PbHgSSe (space group P3m1)
functional: GGA-PBEsol
mean atomic volume: 27.6 Å3/atom